Computed values

When rhombohedral Lu$_6$TeO$_{12}$ [R$\bar{3}$] is calculated with DFT (r2SCAN), the E$_{form}$ is -3.38 eV atom⁻¹.

We ran DFT (r2SCAN) on orthorhombic scandium molybdenum nitride (Sc$_2$MoN$_4$) [Pmma] and found that its E$_{form}$ is -1.34 eV atom⁻¹.